First-principles data

| formula | space group | case | theory | remark | result |
|---|---|---|---|---|---|
| Pd7Ag | Fm-3m | - | DFT-LDA | doubtful | density of states within about 0.2 eV of the Fermi energy 1.574 states/eV per atom |
| NbPaO5 | P2221 | - | r²SCAN | - | avg. Bader vol. (Pa) 15.4 Å³; avg. Bader vol. (Nb) 9.5 Å³; avg. Bader vol. (O) 15.2 Å³ |
| NaK2SbO4 | I-4 | - | GGA-PBEsol | - | heat of formation -1.62 eV atom⁻¹ |
| InY2B2 | Cmmm | - | r²SCAN | - | lightness (L*) 77; CIELAB a* 2; colour coordinate b* 3; C*ab 4 |
| Y2FeAlO6 | P21/c | - | HSE | - | magnitude of the largest Fe magnetic moment within atomic spheres 4.03 μB; magnitude of the largest O magnetic moment within atomic spheres 0.11 μB |
| Ba8Ti3Nb4O24 | P3m1 | - | derived from a search for surface states (r2SCAN) | a learned potential puts a cut that couldn't be used 0.31 J/m² lower | semilocal Eg(surface)/Eg(bulk) 93 % |
| RuLaBN | P4/nmm | - | r²SCAN | - | resistivity–mean free path product along the worst axis 80.2 ×10⁻¹⁶ Ω m² |
| ZnGaInO4 | P2/m | W_In-Ga_Zn, modeled as an ordered alloy | HSE | Ga_Zn–W_In(+4) may not be converged; W_In(+3) may not be converged | pair binding energy for Fermi energy at the valence band edge (energy cost of separating the pair) -0.73 eV; pair binding energy for Fermi energy at mid-gap (energy cost of separating the pair) -0.73 eV |